DFT results

According to r2SCAN, CuInBi (space group F4̄3m) has an average Cu Bader charge of -0.20 e, an average In Bader charge of 0.30 e and an average Bi Bader charge of -0.11 e.
At the r2SCAN level, YMgRh₄ (space group F4̄3m) shows an average Y Bader charge of 1.72 e, an average Mg Bader charge of 1.60 e and an average Rh Bader charge of -0.83 e.
At the r2SCAN level, LaSc₂S₄ (space group Cmcm) shows an average La Bader charge of 1.86 e, an average Sc Bader charge of 1.79 e and an average S Bader charge of -1.36 e.
According to r2SCAN, KPdF₆ (space group R3̄m) has an average K Bader charge of 0.93 e, an average Pd Bader charge of 2.07 e and an average F Bader charge of -0.50 e.
At the r2SCAN+rVV10 level, CoRuSe₂ (space group P4̄m2) shows an average Co Bader charge of 0.33 e, an average Ru Bader charge of 0.21 e and an average Se Bader charge of -0.27 e.
According to r2SCAN, ZrTi₃In₃ (space group P6₃/m) has an average Zr Bader charge of 0.97 e, an average Ti Bader charge of 0.58 e and an average In Bader charge of -0.91 e.
According to r2SCAN+rVV10, AgIn₄GaSe₈ (space group P4̄2m) has an average Ag Bader charge of 0.28 e, an average In Bader charge of 1.12 e, an average Ga Bader charge of 1.07 e and an average Se Bader charge of -0.73 e.
According to r2SCAN, Zr₃Fe₂Ir (space group P4/mmm) has an average Zr Bader charge of 1.39 e, an average Fe Bader charge of -1.21 e and an average Ir Bader charge of -1.75 e.
According to r2SCAN, AcAl₂ (space group P6/mmm) has an average Ac Bader charge of 1.53 e and an average Al Bader charge of -0.77 e.
At the r2SCAN level, GaZr₃N₂ (space group P6₃/mmc) shows an average Ga Bader charge of -1.13 e, an average Zr Bader charge of 1.68 e and an average N Bader charge of -1.95 e.
At the r2SCAN+rVV10 level, C₃H₆CdO₆ (space group C2/c) shows an average Cd Bader charge of 1.43 e, an average H Bader charge of 0.45 e, an average C Bader charge of 1.13 e and an average O Bader charge of -1.26 e.
At the r2SCAN+U level, V2OF5 (space group P1) shows an average V Bader charge of 2.24 e, an average O Bader charge of -0.90 e and an average F Bader charge of -0.72 e.
According to r2SCAN, SrAlSn₃ (space group I4mm) has an average Sr Bader charge of 1.43 e, an average Al Bader charge of 0.89 e and an average Sn Bader charge of -0.78 e.
According to r2SCAN, AgZn₄Ga₃ (space group C2/m) has an average Ag Bader charge of -0.31 e, an average Zn Bader charge of 0.07 e and an average Ga Bader charge of 0.01 e.
According to r2SCAN+rVV10, La₆As₂Te₃Se (space group C2/m) has an average La Bader charge of 1.56 e, an average As Bader charge of -1.85 e, an average Te Bader charge of -1.37 e and an average Se Bader charge of -1.54 e.
According to r2SCAN, La₄Rh₈P₉ (space group Cmcm) has an average La Bader charge of 1.62 e, an average Rh Bader charge of -0.31 e and an average P Bader charge of -0.44 e.